DFT results

Calculations on the (110) surface of Ti4WCo3 (P4/mmm) (4.3 Å film) with r²SCAN yield a mean nearest-neighbour distance of 2.380 Å, a slab thickness between the outermost nuclei of 2.395 Å and a minimum interatomic distance of 2.346 Å.

With r²SCAN, we obtain for CuNpSe2 (copper neptunium selenide) (#14) a VB effective density of states at 300 K of 5.9e+19 cm^-3, an energy separation to the next valence band of the same spin of 0.08 eV and a splitting between the highest spin-up and highest spin-down valence states of 0.52 eV.